Task: estimate the r2SCAN+rVV10 result for Pd(111)/MgTiO<sub>3</sub>(0001) (ilmenite structure) (remark: this method failed a lab check: a work of adhesion's change between two substrates).
Answer: ideal work of separation 1.00 J/m^2, W<sub>adh</sub> (upper limit 2 × metal surface energy) 1.00 J/m^2 and wetting angle θ 118 deg